Simulation summary

CuScSnTeSe₂ (Cmcm, orthorhombic) by HSE06 => computed least direct gap 1.07 eV, computed band gap with spin-orbit coupling 0.31 eV, computed least direct gap with spin-orbit coupling 1.00 eV